Calculated properties

Within DFT-PBEsol, CrCo2PdN [P4/mmm] (remark: another spin order may be lower) is found to have a total spin moment of 4.27 μB per formula unit.
Ti6AgZn2 [I4/mmm] was studied in DFT-r2SCAN, where its total spin moment equals 0.00 μB per formula unit.
monoclinic Y2Bi4S9 [C2/m] was studied in r2SCAN+rVV10, where its total spin moment equals 0.00 μB per formula unit.
hexagonal ZrReSi [P-62m] was studied in DFT-PBE, where its total spin moment equals 0.00 μB per formula unit.
ThI2Br2 [C2/m] was studied in r2SCAN+D4, where its total spin moment equals 0.00 μB per formula unit.
monoclinic LiV5Cl12 [C2/m] was studied in r2SCAN+U+rVV10, where its total spin moment equals 8.00 μB per formula unit.
monoclinic LiCuZnCrO4 [P2/m] was studied in r2SCAN+U (remark: the magnetic order is undecided), where its total spin moment equals 2.0 μB per formula unit.
tetragonal Mn2FePb [P4/mmm] was studied in vdW-DF-cx (remark: another spin order may be lower), where its total spin moment equals 7.97 μB per formula unit.